DFT results

1. Ti3In2Se6 (C2/m), (010) surface, 5.3 Å film: hybrid DFT (HSE06) (remark: doubtful: it includes the strain energy of another functional's geometry) surface energy 0.44 J/m2
2. BaSr(SO4)2 (P-3m1): DFT (r2SCAN) energy above hull 62 meV/atom, cohesive energy 5.08 eV/atom, density 3.40 g/cm³